Compound & Functional & Separation work [J/m²] & Shortest interatomic distance across the interface [Å] & Contact potential across the interface [eV] \\
\hline
Co2AlSi2(01-11)/Mo3Te4(11-20) stack & r2SCAN+rVV10 & 0.82 & 2.38 & -0.35 \\
Au(111)/Hf3Al3C5(0001) stack & r2SCAN+rVV10 & 3.21 & 2.46 & 2.03 \\